Simulation summary

With r2SCAN, we obtain for Li2La3AmSb2O12 (P1, #1) a magnetization of 0.27 T. Calculations on interstitial hydrogen (H_{i}) in Sr2ZnPdO5 (Cmc21, #36) with r2SCAN with HSE06 band edges yield a number of unpaired electrons (q = +1) of 0.00, a number of unpaired electrons (q = 0) of 1 and a number of unpaired electrons (q = -1) of 0.00. With PET-OMat-S (machine-learned potential), we obtain for PMCA Ag2ZnSnS4 (P-42m) (P-42m order with 67% unlike pairs) a cell volume per atom of 23.5 A^3/atom. Calculations on Ba2FePbO6 (Fm-3m) (at 6 GPa) with PBEsol+U (remark: not the ground state) yield a cell volume per atom of 13.3 A^3/atom. Calculations on neutral interstitial argon (Ar_{i}) in ordered LiBa0.5Ca0.5P (P-3m1, #164) (relative to the pure elements, supercell of 54 atoms) with PBEsol yield a formation energy E_f of 2.78 eV. Calculations on CaHf2Zn9 (R-3m, #166) with r2SCAN (remark: metallic, and in good metals electrons carry most of the heat) yield a ratio of bulk modulus to shear modulus of 1.69, a longitudinal sound velocity v_L of 4.57 km s⁻¹, a S-wave velocity V_S of 2.63 km s⁻¹, an average sound speed v_avg of 2.92 km s⁻¹, a Debye temperature T_D of 342 K and a lower limit of lattice thermal conductivity of 0.85 W m⁻¹ K⁻¹. Calculations on IrAsTe (Pmn21) with HSE06 yield a cell volume per atom of 20.3 A^3/atom. With r2SCAN+rVV10, we obtain for (NO2)BF4 (P21/c, #14) a ratio of bulk modulus to shear modulus of 2.12, a longitudinal sound velocity v_L of 3.84 km s⁻¹, a S-wave velocity V_S of 2.07 km s⁻¹, an average sound speed v_avg of 2.31 km s⁻¹, a Debye temperature T_D of 302 K and a lower limit of lattice thermal conductivity of 0.86 W m⁻¹ K⁻¹. Calculations on the In2AlSb3 (0 0 1) surface (Pmmn, #59) (10.5-Å-thick slab) with HISS yield an E_vac − E_F of 4.40 eV. With r2SCAN, we obtain for CoRuAl2 (Fm-3m) a shear modulus of 128 GPa, a Young's modulus of 311 GPa, a transverse contraction ratio of 0.22, a mass density of 7.17 g cm⁻³, a B of 184 GPa and an elastic anisotropy index Aᵁ of 0.04. With r2SCAN, we obtain for Sc2SiSe (Cmcm, #63) a σ_abs/V for a small spherical nanoparticle in water at λ = 400–700 nm of 16 μm²/μm³ and a σ_abs/V for a small spherical nanoparticle in water at λ = 700–1350 nm of 7.8 μm²/μm³. Calculations on ordered K0.5Na0.5CeSe2 (P2/m, #10) with r2SCAN+rVV10 yield a conduction-band effective mass along b of 12 m_0 and a conduction-band effective mass at 4° from the a axis of 41 m_0. Calculations on ordered In0.25Al0.75As0.25Sb0.75 (R3m, #160) with rMS-RPBEl (remark: doubtful: it includes the strain energy of another functional's geometry) yield an E_f of -0.19 eV atom⁻¹. With r2SCAN, we obtain for ScZrW4 (F-43m) a DOS at the Fermi level (SOC included) of 0.57 per eV per atom and a cohesive energy including spin-orbit coupling of 6.69 eV atom⁻¹. With HSE06, we obtain for Na2NiSi4O10 (P-1, #2) a theoretical band gap of 4.83 eV. Calculations on ordered Cs0.5Rb0.25K0.25F (P2/m, #10) with r2SCAN yield a hole mass along the b-axis of 2.9 m_0, a hole effective mass along [101] of 3.3 m_0 and a hole effective mass along [10−1] of 8.8 m_0. With r2SCAN, we obtain for ScSn3 (Cmcm) a cell volume per atom of 24.7 A^3/atom. With r2SCAN+SOC, we obtain for free carriers (electrons) in CuHg2GaSe4 (I-42m, #121) (remark: The undoped crystal's own electrons and holes change the coefficient by 10 μV/K or more up to 10¹⁸ per cm³ at 300 K, up to 10¹⁹ at 600 K and up to 10¹⁹ at 900 K, and the second set's often at heavier doping and lower temperature too. Those values hang on the gap, and on giving electrons and holes the same relaxation time. r2SCAN can close a real gap) a max. power factor/τ (T = 300 K) of 0.63 ×10¹⁰ W/(m K² s), a max. power factor/τ (T = 600 K) of 2.1 ×10¹⁰ W/(m K² s) and a max. power factor/τ (T = 900 K) of 4.4 ×10¹⁰ W/(m K² s). Calculations on Cr2Ir (Cmcm) with HSE06 yield a theoretical band gap of 0.00 eV. With r2SCAN with HSE06 band edges, we obtain for substitutional molybdenum on the vanadium site (Mo_{V}) in V2O3(SeO4)2 (C2/c, #15) a number of unpaired electrons (q = +1) of 0.00, a number of unpaired electrons (q = 0) of 1 and a number of unpaired electrons (q = -1) of 0.00. With r2SCAN, we obtain for CoNiPd4 (Cmmm, #65) an on-site magnetic moment m_Co of 2.26 μB and an on-site magnetic moment m_Ni of 1.06 μB. With r2SCAN, we obtain for Bi6RuO12 (P-1, #2) a cell volume per atom of 15.0 A^3/atom. Calculations on ordered Si0.5Sn0.5 (R-3m, #166) with r2SCAN+SOC yield a theoretical band gap of 0.00 eV. Calculations on Cs2PbI4 (C2/m, #12) with PBEsol yield a transverse elastic wave velocity in the polycrystal of 1.188 km s⁻¹ and a θ_D from the mean sound velocity of 109.8 K. With HSE06, we obtain for Na vacancy in Na3Sn2ClF6 (R-3c) (site 12c at 0 0 0.18) an ε(-/+) − E_v of 1.64 eV and an E_c − ε(-/+) of 2.59 eV. With r2SCAN with HSE06 band edges, we obtain for substitutional nickel on the calcium site (Ni_{Ca}) in SrCa2O3 (P-3m1, #164) (under the most favorable growth conditions for the defect) a charge-state +2 formation energy (E_F at the VB maximum) of -0.45 eV, a charge-state +1 formation energy (E_F at the VB maximum) of 0.21 eV, a charge-state 0 formation energy (E_F at the VB maximum) of 1.23 eV, a charge-state -1 formation energy (E_F at the VB maximum) of 4.98 eV and a charge-state -2 formation energy (E_F at the VB maximum) of 9.48 eV. With r2SCAN+U, we obtain for ScTiV2O6 (R3) a Bader volume averaged over Sc sites of 8.4 Å3, a Bader volume averaged over Ti sites of 7.1 Å3, a Bader volume averaged over V sites of 8.6 Å3 and a Bader volume averaged over O sites of 12.3 Å3. Calculations on Rb2PbTe3O12 (R-3m, #166) with r2SCAN yield a hole eff. mass (ab plane) of 8.7 m_0 and a hole eff. mass (c direction) of 3.0 m_0. With PBEsol, we obtain for monoclinic BaBiO3 (C2/m) a density of states N(E) averaged over approximately E_F ± 0.4 eV of 0.085 states/eV per atom. With r2SCAN, we obtain for WSiB (P63mc) an E_f of -0.08 eV atom⁻¹. With r2SCAN+rVV10, we obtain for C5H16CdCl2O9P2 (P-1, #2) a shear modulus of 7.5 GPa, a Young's modulus of 19.3 GPa, a transverse contraction ratio of 0.28, a mass density of 2.17 g cm⁻³, a B of 13.7 GPa and an elastic anisotropy index Aᵁ of 1.1. With r2SCAN+rVV10 with HSE06 band edges, we obtain for a film of trigonal Ta2N(11-2-1) on cubic InP(110) (remark: this method failed a lab check: a barrier's change between two metals on one substrate) a Φ_Bn of 0.260 eV and a Φ_Bp of 1.12 eV.